Calculated properties

monoclinic HfO2 (P21/c), C on O's site next to Lu on Hf's site
functional: HSE
remark: the host may rearrange around C_O–Lu_Hf(+5); C_O–Lu_Hf(+5) may not be converged; the host may rearrange around C_O(+6); C_O(+6) may not be converged
Eb (> 0 is attractive) for (C_O-Lu_Hf)[+5] from C_O[+6] + Lu_Hf[-1]: 1.51 eV

ordered Hf0.5Zr0.5O2 (Pc), defect pair of a Ta dopant on a Hf site and a vacancy on the Zr sublattice (Ta_Hf–V_Zr), chemically ordered alloy
functional: HSE
remark: some electrons of Ta_Hf–v_Zr(-7) may be the host's own; Ta_Hf–v_Zr(-7) may not be converged; Ta_Hf–v_Zr can rearrange into a lower defect; some electrons of Ta_Hf(-3) may be the host's own; v_Zr can rearrange into a lower defect
Eb (> 0 is attractive) for (Ta_Hf-V_Zr)[-7] from Ta_Hf[-3] + V_Zr[-4]: -0.98 eV

monoclinic ZrO2, defect pair of a Ti dopant on a Zr site and a native O interstitial (Ti_Zr–O_i)
functional: HSE
remark: the host may rearrange around Ti_Zr(+2)
Eb (> 0 is attractive) for Fermi level at the host's own trapped hole's level: 0.13 eV

InP, defect pair of a Zn dopant on an In site and interstitial H (Zn_In–H_i)
functional: HSE
Eb (> 0 is attractive) for p-type limit, EF = Ev: 0.87 eV
Eb (> 0 is attractive) for EF = Ev + Eg/2: 0.87 eV
Eb (> 0 is attractive) for n-type limit, EF = Ec: 0.82 eV
Eb (> 0 is attractive) for neutral pair from neutral constituents: 2.22 eV

beta-Ga2O3 (C2/m), C on O's site next to interstitial Ga
functional: HSE
Eb (> 0 is attractive) for (C_O-Ga_i)[+3] from C_O[0] + Ga_i[+3]: 0.33 eV
Eb (> 0 is attractive) for (C_O-Ga_i)[+1] from C_O[0] + Ga_i[+1]: 3.56 eV

quartz (SiO2) (P3_221), defect pair of an As dopant on a Si site and a vacancy on the Si sublattice (As_Si–V_Si)
functional: HSE
remark: As_Si–v_Si(-3) may not be converged; the host may rearrange around v_Si(-2)
Eb (> 0 is attractive) for (As_Si-V_Si)[-3] from As_Si[-1] + V_Si[-2]: 2.09 eV